Simulation summary

formula & symmetry & method & remark & result \\
\hline
As$_2$CuIn$_3$Te$_2$ & P$\bar{4}$m2, no. 115 & r2SCAN+rVV10 & - & volume of the unit cell 231.8 Å³; number of formula units Z 1 \\
Bi$_4$O$_4$Se$_3$ & Amm2, no. 38 & r2SCAN+rVV10 & - & conventional cell volume 429.9 Å³; number of formula units Z 2; volume per atom 19.54 Å³ \\
Fe$_6$PtRh$_5$ & P2/m, no. 10 & DFT-r2SCAN & - & volume of the unit cell (12 atoms) 162.4 Å³ \\
AsNPbV & P3m1, no. 156 & DFT (LDA) & - & unit cell volume (4 atoms) 70.73 Å³ \\
MgMoOs2 & Fm-3m & r2SCAN+rVV10 & - & cell volume V (16 atoms) 233.6 Å³ \\
ScGe2SbTe5 & P3m1 & rev-vdW-DF2 & - & unit-cell volume (Z = 1) 262.3 Å³ \\
BFe$_2$Pt$_6$ & Fm$\bar{3}$m, no. 225 & DFT-r2SCAN & - & conventional cell volume 514.4 Å³; number of formula units Z 4 \\
layered perovskite potassium tetrafluoronickelate & - & DFT-PBE & not the ground state & cell volume (14 atoms) 220.4 Å³; volume per atom 15.74 Å³ \\
InNi$_6$Sc$_3$Zn$_2$ & Immm, no. 71 & SevenNet-0 (machine-learned potential) & - & unit-cell volume 344.5 Å³; number of atoms in the cell 24 \\
Pd3In2 & P-3m1 & DFT-HSE06 & - & conventional cell volume 95.33 Å³; number of atoms in the cell 5 \\
La5Ga & Cmmm & r2SCAN+D3(BJ)-ATM & - & conventional cell volume 377.1 Å³; number of atoms in the cell 12; volume per atom 31.43 Å³ \\
F$_5$KSbTl & Cmcm, no. 63 & DFT-r2SCAN & - & unit cell volume (32 atoms) 580.5 Å³ \\
LaO$_2$ & I4$_1$/amd, no. 141 & DFT-r2SCAN & - & cell volume (12 atoms) 247.8 Å³; volume per atom 20.65 Å³ \\
Hg$_8$SeTe$_7$ & P3m1, no. 156 & Stillinger-Weber (force field) & - & volume of the unit cell (16 atoms) 527.4 Å³ \\
Na2LaTlI6 & R3 & r2SCAN+D4 & - & cell volume (hexagonal axes, Z = 3) 1277 Å³ \\
Al$_2$As$_5$Ga$_4$P & P1, no. 1 & GFN1-xTB (tight binding) & - & cell volume V 275.1 Å³; number of atoms in the cell 12 \\
C$_2$H$_6$Mg & P2$_1$/c, no. 14 & HSE06+D3 & - & cell volume (Z = 4) 298.1 Å³ \\
AlGaNi$_2$ & Fm$\bar{3}$m, no. 225 & MS-PBEl & - & volume of the conventional unit cell 189.6 Å³; number of formula units Z 4 \\
SrYZn$_{10}$ & Pmmm, no. 47 & DFT-r2SCAN & - & unit-cell volume 207.8 Å³; number of formula units Z 1 \\
Al$_2$Ca$_3$Ge$_2$O$_{12}$Sr & R3m, no. 160 & r2SCAN+rVV10 & - & unit-cell volume (hexagonal axes, 60 atoms) 626.4 Å³ \\
MnP-type PtGe & Pnma & AM05 & - & unit cell volume 128.6 Å³; number of atoms in the cell 8 \\
K$_2$Se$_3$Sn & P$\bar{1}$, no. 2 & DFT-HSE06 & - & cell volume V (Z = 2) 418.9 Å³ \\
CdP$_4$Si$_2$Zn & I$\bar{4}$, no. 82 & DFT-PBEsol & - & unit cell volume 316.6 Å³; number of formula units Z 2 \\
Si & C2/m & DFT-PBEsol & - & volume of the unit cell (16 atoms) 334.3 Å³ \\
PtPb & P63/mmc & PET-OMATPES (a learned potential that was trained on r2SCAN), at its own relaxed structure and not DFT's & - & unit cell volume 89.56 Å³; number of formula units Z 2 \\
NbSeTe & R3m, no. 160 & DFT (LDA) & - & unit cell volume (hexagonal axes, 9 atoms) 207.7 Å³ \\
Fe$_2$NiV & F$\bar{4}$3m, no. 216 & DFT-r2SCAN & - & unit cell volume (Z = 4) 190.2 Å³; volume per atom 11.89 Å³ \\
CdMgO$_2$ & R$\bar{3}$m, no. 166 & DFT-HSE06 & - & unit cell volume (hexagonal axes) 134.5 Å³; number of formula units Z 3 \\
CSi$_7$ & Pmm2, no. 25 & GFN1-xTB (tight binding) & - & conventional cell volume 150.5 Å³; number of atoms in the cell 8 \\
C15 LaPt$_2$ & Fd$\bar{3}$m, no. 227 & MS2 & - & cell volume (Z = 8) 463.9 Å³ \\
orthorhombic bixbyite dimanganese trioxide & - & PET-OMATPES (a learned potential that was trained on r2SCAN), at its own relaxed structure and not DFT's & in space group Pa-3 & volume of the conventional unit cell (80 atoms) 832.8 Å³ \\
Si$_5$Sn & P3m1, no. 156 & DFT-r2SCAN & - & unit cell volume (6 atoms) 133.9 Å³ \\